{"formula": "K3Fe2Se4", "sg": "Pnma", "xc": "r²SCAN+rVV10", "volume of the unit cell (36 atoms) [Å³]": 986.8, "volume per atom [Å³]": 27.41}
{"formula": "Ca4SrBaP2Sb2", "sg": "I4mm", "xc": "DFT-HSE06", "volume of the unit cell [Å³]": 736.4, "number of formula units Z": 2}
{"formula": "TiKCl3", "sg": "Pnma", "xc": "r²SCAN+rVV10", "volume of the unit cell [Å³]": 495.6, "number of atoms in the cell": 20}
{"formula": "PbCdTi2", "sg": "Pmmm", "xc": "DFT-PBE", "volume of the unit cell (4 atoms) [Å³]": 79.54}
{"formula": "SnNbY", "sg": "P4/nmm", "xc": "PET-MAD-S 1.6 (machine-learned potential)", "volume of the unit cell (6 atoms) [Å³]": 145.4}
{"formula": "Ti2CN", "sg": "P-3m1", "xc": "DFT-PBEsol", "volume of the unit cell (4 atoms) [Å³]": 38.62}
{"formula": "Al7PAs5Sb", "sg": "R3m", "xc": "DFT-r2SCAN", "volume of the unit cell (hexagonal axes, Z = 3) [Å³]": 983.0, "volume per atom [Å³]": 23.41}
{"formula": "CoCuLaP2", "sg": "I-4m2", "xc": "mBEEF", "remark": "doubtful: it relaxed to a cell whose proportions differ from the given one's by over 8%", "volume of the unit cell (10 atoms) [Å³]": 161.5}
{"formula": "CdNa6Ge2", "sg": "C2/m", "xc": "DFT-r2SCAN", "volume of the unit cell [Å³]": 470.0, "number of formula units Z": 2}
{"formula": "Sr2ZnB2O6", "sg": "C2/m", "xc": "DFT-r2SCAN", "volume of the unit cell [Å³]": 251.5, "number of atoms in the cell": 22}
{"formula": "cubic spinel Al2ZnS4", "xc": "r²SCAN+rVV10", "volume of the unit cell [Å³]": 995.7, "number of atoms in the cell": 56}
{"formula": "LaTi2PdIr", "sg": "I4mm", "xc": "DFT-PBEsol", "volume of the unit cell [Å³]": 198.4, "number of formula units Z": 2}
{"formula": "BiY4Te2S", "sg": "Imma", "xc": "DFT-PBEsol", "volume of the unit cell [Å³]": 860.3, "number of formula units Z": 4}
{"formula": "CaRbCs2Cl5", "sg": "Pmc2_1", "xc": "r²SCAN+rVV10", "volume of the unit cell (54 atoms) [Å³]": 1956}
{"formula": "2H-GaAgO2", "xc": "DFT-r2SCAN", "volume of the unit cell [Å³]": 96.23, "number of formula units Z": 2}
{"formula": "NbTa", "sg": "Cmmm", "xc": "LAK", "volume of the unit cell [Å³]": 76.57, "number of formula units Z": 2}
{"formula": "Ca4Ba", "sg": "I4/m", "xc": "DFT-PBEsol", "volume of the unit cell [Å³]": 439.0, "number of formula units Z": 2}
{"formula": "As2S3", "sg": "Pnma", "xc": "r²SCAN+D3(BJ)", "volume of the unit cell (20 atoms) [Å³]": 436.1}
{"formula": "D0a Pt3Nb", "xc": "r²SCAN+rVV10", "volume of the unit cell (Z = 2) [Å³]": 123.9, "volume per atom [Å³]": 15.49}
{"formula": "ε-SnAg3", "sg": "Pmmn", "xc": "PET-OMat-S (machine-learned potential)", "volume of the unit cell (8 atoms) [Å³]": 155.7, "volume per atom [Å³]": 19.46}
{"formula": "MoTi4C4", "sg": "I4/m", "xc": "DFT-r2SCAN", "volume of the unit cell (18 atoms) [Å³]": 200.9}
{"formula": "CB4Cl6O", "sg": "R3m", "xc": "vdW-DF2", "volume of the unit cell (hexagonal axes) [Å³]": 783.7, "number of formula units Z": 3}
{"formula": "Zn2Ca3O5", "sg": "R-3m", "xc": "DFT-r2SCAN", "volume of the unit cell (hexagonal axes, Z = 3) [Å³]": 359.1, "volume per atom [Å³]": 11.97}
{"formula": "InMgLa6C2", "sg": "P4/mmm", "xc": "SevenNet-0 (machine-learned potential)", "volume of the unit cell [Å³]": 291.2, "number of formula units Z": 1}